First-principles data

Calculations on Fe₄B (P2₁/c) (double counting: fixed, kelvin: 600) with PBEsol+DMFT at 600 K with a fixed double counting, paramagnetic yield a paramagnet's gap by DMFT of 0.0 eV, a mass enhancement by DMFT of 3.0, an electronic heat capacity coefficient γ by DMFT, per formula unit of 67.0 mJ/(mol K²), a lasting local moment by DMFT of 1.6 μB and an instantaneous local moment by DMFT of 2.27 μB.